First-principles data

When Mg$_2$CdZn$_2$Se$_5$ [Imm2] is calculated with HSE06, the computed band gap is 2.45 eV.
When Pt$_2$ZrAl [P6$_3$/mmc] is calculated with r²SCAN (remark: metallic, and in good metals electrons carry most of the heat), the bulk over shear modulus is 2.69, the longitudinal sound speed is 4.83 km/s, the transverse sound speed is 2.41 km/s, the mean sound speed is 2.70 km/s, the Debye temperature is 312 K and the minimum lattice thermal conductivity is 0.81 W/(m K).
We ran HSE06 on Ca$_{11}$Pb$_2$Ge$_{17}$O$_{48}$ [P1] and found that its volume is 11.9 Å³ per atom.
We ran r2SCAN+rVV10 on the (100) surface of Tl$_3$AsTe$_3$ [P2$_1$3] and found that its surface ionization energy is 4.41 eV.